formula; space group; case; method; result
Ba2Ca3Zn2; Cmmm; -; r²SCAN; "L* (CIELAB colour) 82; CIE 1976 a* coordinate 0.00; b* 13; CIE 1976 a,b chroma 13"
Bi8Se3; R-3m; (01-12) surface, terminated by Se over Bi; r²SCAN+rVV10; WF 4.21 eV
VW5Mo2; I4/mmm; -; r²SCAN; "average Bader volume of V 10.2 Å^3; average Bader volume of W 16.8 Å^3; average Bader volume of Mo 14.9 Å^3"
SrCaSn2O6; Pmn21; (110) surface, ending in Sr (out of SrO) over O, O (out of SrO) and O; r²SCAN; E_surf 1.60 J/m²
Ga2CuPt4La; R-3m; -; r²SCAN; "interband part of Im ε(ω) at a photon energy of 3 eV 12; interband part of Im ε(ω) at a photon energy of 5 eV 6.8"
Sc2Se3O12; P21/c; -; r²SCAN; "average Bader volume of Sc 8.5 Å^3; average Bader volume of Se 8.1 Å^3; average Bader volume of O 17.3 Å^3"
KYCu2Sb2; P-3m1; -; r²SCAN+rVV10; DOS at the Fermi level 0.19 per eV per atom
Rh4Pt2Sn2B; I4/mmm; -; r²SCAN; "L* (CIELAB colour) 83; CIE 1976 a* coordinate -1; b* 4; CIE 1976 a,b chroma 4"
Pd4SrO8; R-3m; -; HSE06; calculated electronic band gap 1.52 eV
Ta5B6; Cmmm; 4f core orbital of tantalum, reference: tantalum, in space group 229; r²SCAN; "binding energy relative to the Fermi level 22.91 eV; core-level shift (CLS) 1.31 eV; core-level binding energy shift due to initial-state effects 1.07 eV; screening contribution to ΔEB 0.25 eV"
AgCd2GaSe4; Pm; -; r²SCAN+rVV10; DOS at the Fermi level 0.056 per eV per atom
RhV8; I4/mmm; +2.4% strain along [001], no Poisson relaxation; r²SCAN; "electronic density of states near the Fermi level (within about 0.2 eV) 1.114 states/eV per atom; energy difference ΔE with respect to the unstrained lattice 6.752 meV per atom; stress along the uniaxial loading direction (positive for tension) 7.139 GPa"